First-principles data

1. monoclinic Rb₆Si₂OS₆ (P2₁/c): r2SCAN+rVV10 field gradient Vzz (Si) 0.85 ×10²¹ V/m², field gradient's asymmetry (Si) 0.20, field gradient Vzz (O) 9.85 ×10²¹ V/m², field gradient's asymmetry (O) 0.11, quadrupole coupling size (O) 6.09 MHz, highest NQR line (O) 1.82 MHz
2. ScCoSn2 (Cmcm): r2SCAN field gradient Vzz (Sc) -1.82 ×10²¹ V/m², field gradient's asymmetry (Sc) 0.76, quadrupole coupling size (Sc) 9.70 MHz, highest NQR line (Sc) 1.95 MHz, field gradient Vzz (Co) -3.95 ×10²¹ V/m², field gradient's asymmetry (Co) 0.98
3. tetragonal SrCrRuP₂ (I4̄m2): r2SCAN field gradient Vzz (P) -2.20 ×10²¹ V/m², field gradient's asymmetry (P) 0.11
4. trigonal TlInZrBr₆ (P3̄1c): r2SCAN+rVV10 field gradient Vzz (Zr) 0.35 ×10²¹ V/m², field gradient's asymmetry (Zr) 0.00, quadrupole coupling size (Zr) 1.50 MHz, highest NQR line (Zr) 0.449 MHz, field gradient Vzz (Br) 12.0 ×10²¹ V/m², field gradient's asymmetry (Br) 0.98
5. orthorhombic FeRh₅Ir₆ (Immm): r2SCAN field gradient Vzz (Fe) -0.38 ×10²¹ V/m²
6. SrCa2ZnF8 (P2/m): r2SCAN field gradient Vzz (Sr) 2.05 ×10²¹ V/m², field gradient's asymmetry (Sr) 0.74, quadrupole coupling size (Sr) 15.1 MHz, highest NQR line (Sr) 2.41 MHz, field gradient Vzz (Ca) 1.19 ×10²¹ V/m², field gradient's asymmetry (Ca) 0.38
7. TaS4At (P-1): r2SCAN+rVV10 field gradient Vzz (Ta) 10.0 ×10²¹ V/m², quadrupole coupling size (Ta) 768 MHz, highest NQR line (Ta) 164 MHz, field gradient Vzz (At) 153 ×10²¹ V/m²
8. SrNiSn2 (R-3m): r2SCAN field gradient Vzz (Sr) 1.54 ×10²¹ V/m², field gradient's asymmetry (Sr) 0.00, quadrupole coupling size (Sr) 11.3 MHz, highest NQR line (Sr) 1.89 MHz, field gradient Vzz (Ni) -1.14 ×10²¹ V/m², field gradient's asymmetry (Ni) 0.00
9. monoclinic CsPN₂ (C2/c): r2SCAN field gradient Vzz (Cs) 5.70 ×10²¹ V/m², field gradient's asymmetry (Cs) 0.37, quadrupole coupling size (Cs) 0.473 MHz, highest NQR line (Cs) 0.100 MHz, field gradient Vzz (P) -1.28 ×10²¹ V/m², field gradient's asymmetry (P) 0.29
10. hexagonal BaZn(CO₃)F₂ (P6₃/m): r2SCAN field gradient Vzz (Ba) 3.72 ×10²¹ V/m², field gradient's asymmetry (Ba) 0.00, quadrupole coupling size (Ba) 21.2 MHz, highest NQR line (Ba) 10.6 MHz, field gradient Vzz (Zn) -2.49 ×10²¹ V/m², field gradient's asymmetry (Zn) 0.00
11. monoclinic (NO₂)ClO₄ (C2/c): r2SCAN+rVV10 field gradient Vzz (N) 0.34 ×10²¹ V/m², field gradient's asymmetry (N) 0.59, quadrupole coupling size (N) 0.167 MHz, highest NQR line (N) 0.150 MHz, field gradient Vzz (Cl) -0.79 ×10²¹ V/m², field gradient's asymmetry (Cl) 0.44
12. tetragonal Ca₂NiPt₃Ga₄ (P4̄m2): r2SCAN field gradient Vzz (Ca) 1.42 ×10²¹ V/m², field gradient's asymmetry (Ca) 0.09, quadrupole coupling size (Ca) 1.40 MHz, highest NQR line (Ca) 0.300 MHz, field gradient Vzz (Ni) -1.22 ×10²¹ V/m², field gradient's asymmetry (Ni) 0.00
13. WRh3Zn2 (P4/mmm): r2SCAN field gradient Vzz (W) 1.78 ×10²¹ V/m², field gradient's asymmetry (W) 0.00, field gradient Vzz (Zn) -0.24 ×10²¹ V/m², field gradient's asymmetry (Zn) 0.00, quadrupole coupling size (Zn) 0.708 MHz, highest NQR line (Zn) 0.213 MHz
14. monoclinic C₁₀H₉ClN₂O₄ (Pc): r2SCAN+rVV10 field gradient Vzz (Cl) 0.53 ×10²¹ V/m², field gradient's asymmetry (Cl) 0.19, quadrupole coupling size (Cl) 1.04 MHz, highest NQR line (Cl) 0.526 MHz
15. Li2Ag4P6O18·2H2O (P-1): r2SCAN field gradient Vzz (Li) 0.037 ×10²¹ V/m², field gradient's asymmetry (Li) 0.86, quadrupole coupling size (Li) 0.036 MHz, highest NQR line (Li) 0.020 MHz
16. tetragonal VPd₉Sn₂ (P4/mmm): r2SCAN field gradient Vzz (V) -1.98 ×10²¹ V/m², field gradient's asymmetry (V) 0.00, quadrupole coupling size (V) 2.49 MHz, highest NQR line (V) 0.534 MHz, field gradient Vzz (Sn) 0.60 ×10²¹ V/m², field gradient's asymmetry (Sn) 0.00
17. FeNi2Cu (I4/mmm): r2SCAN field gradient Vzz (Fe) -0.68 ×10²¹ V/m², field gradient's asymmetry (Fe) 0.00, field gradient Vzz (Ni) -0.67 ×10²¹ V/m², field gradient's asymmetry (Ni) 0.00, quadrupole coupling size (Ni) 2.61 MHz, highest NQR line (Ni) 1.31 MHz
18. TlSrCuCl4 (P21/m): r2SCAN+rVV10 field gradient Vzz (Tl) -6.76 ×10²¹ V/m², field gradient's asymmetry (Tl) 0.36, field gradient Vzz (Sr) 4.57 ×10²¹ V/m², field gradient's asymmetry (Sr) 0.67, quadrupole coupling size (Sr) 33.7 MHz, highest NQR line (Sr) 5.41 MHz
19. monoclinic SrTiGeO₅ (P2₁/c): r2SCAN field gradient Vzz (Sr) 10.2 ×10²¹ V/m², field gradient's asymmetry (Sr) 0.09, quadrupole coupling size (Sr) 75.2 MHz, highest NQR line (Sr) 12.5 MHz, field gradient Vzz (Ti) -8.44 ×10²¹ V/m², field gradient's asymmetry (Ti) 0.21
20. cubic La₃Ru₄Ge₄ (I4̄3m): r2SCAN field gradient Vzz (La) -27.5 ×10²¹ V/m², field gradient's asymmetry (La) 0.00, quadrupole coupling size (La) 137 MHz, highest NQR line (La) 29.4 MHz, field gradient Vzz (Ru) -2.04 ×10²¹ V/m², field gradient's asymmetry (Ru) 0.00
21. orthorhombic RhPt₃Ga (Cmcm): r2SCAN field gradient Vzz (Rh) 2.46 ×10²¹ V/m², field gradient Vzz (Ga) -1.35 ×10²¹ V/m², field gradient's asymmetry (Ga) 0.94, quadrupole coupling size (Ga) 5.57 MHz, highest NQR line (Ga) 3.17 MHz
22. orthorhombic YZr₅ (Amm2): r2SCAN field gradient Vzz (Y) -5.78 ×10²¹ V/m², field gradient's asymmetry (Y) 0.63
23. Zr8Te2S (C2/m): r2SCAN field gradient Vzz (Te) -9.67 ×10²¹ V/m², field gradient's asymmetry (Te) 0.20, field gradient Vzz (S) -1.90 ×10²¹ V/m², field gradient's asymmetry (S) 0.19, quadrupole coupling size (S) 3.19 MHz, highest NQR line (S) 1.60 MHz
24. MgInGaO4 (Imma): r2SCAN field gradient Vzz (Mg) 0.77 ×10²¹ V/m², field gradient's asymmetry (Mg) 0.30, quadrupole coupling size (Mg) 3.69 MHz, highest NQR line (Mg) 1.09 MHz, field gradient Vzz (In) -2.84 ×10²¹ V/m², field gradient's asymmetry (In) 0.98
25. monoclinic K₃NbBr₂Cl₆ (C2/m): r2SCAN+rVV10 field gradient Vzz (Nb) -2.24 ×10²¹ V/m², field gradient's asymmetry (Nb) 0.60, quadrupole coupling size (Nb) 17.3 MHz, highest NQR line (Nb) 2.80 MHz, field gradient Vzz (Br) 3.87 ×10²¹ V/m², field gradient's asymmetry (Br) 0.05
26. trigonal TaNb₂Te₄Se₂ (P3m1): r2SCAN+rVV10 field gradient Vzz (Ta) -16.9 ×10²¹ V/m², field gradient's asymmetry (Ta) 0.00, quadrupole coupling size (Ta) 1295 MHz, highest NQR line (Ta) 278 MHz
27. monoclinic Y₄GaPTe₂ (P2/m): r2SCAN+rVV10 field gradient Vzz (Ga) 5.97 ×10²¹ V/m², field gradient's asymmetry (Ga) 0.13, quadrupole coupling size (Ga) 24.7 MHz, highest NQR line (Ga) 12.4 MHz, field gradient Vzz (P) 0.63 ×10²¹ V/m², field gradient's asymmetry (P) 0.14
28. monoclinic CsCdInBr₄ (P2₁/m): r2SCAN+rVV10 field gradient Vzz (Cs) 1.27 ×10²¹ V/m², field gradient's asymmetry (Cs) 0.53, quadrupole coupling size (Cs) 0.105 MHz, highest NQR line (Cs) 0.022 MHz, field gradient Vzz (Cd) -4.95 ×10²¹ V/m², field gradient's asymmetry (Cd) 0.38
29. orthorhombic Ba₃Ga₂Pb₂ (Immm): r2SCAN field gradient Vzz (Ga) -3.70 ×10²¹ V/m², field gradient's asymmetry (Ga) 0.56, quadrupole coupling size (Ga) 15.3 MHz, highest NQR line (Ga) 8.04 MHz, field gradient Vzz (Pb) -30.1 ×10²¹ V/m², field gradient's asymmetry (Pb) 0.67
30. monoclinic VPO₄·2H₂O (P2₁/c): r2SCAN+U field gradient Vzz (V) -8.24 ×10²¹ V/m², field gradient's asymmetry (V) 0.20, quadrupole coupling size (V) 10.4 MHz, highest NQR line (V) 2.21 MHz, field gradient Vzz (P) 0.58 ×10²¹ V/m², field gradient's asymmetry (P) 0.73
31. monoclinic K₂Pb₂US₆ (C2/m): r2SCAN+rVV10 field gradient Vzz (K) -1.09 ×10²¹ V/m², field gradient's asymmetry (K) 0.72, quadrupole coupling size (K) 1.58 MHz, highest NQR line (K) 0.858 MHz, field gradient Vzz (Pb) 5.19 ×10²¹ V/m², field gradient's asymmetry (Pb) 0.37
32. La2YPt2AgIn3 (Amm2): r2SCAN field gradient Vzz (La) -5.95 ×10²¹ V/m², field gradient's asymmetry (La) 0.82, quadrupole coupling size (La) 29.7 MHz, highest NQR line (La) 5.90 MHz, field gradient Vzz (Y) 4.16 ×10²¹ V/m², field gradient's asymmetry (Y) 0.46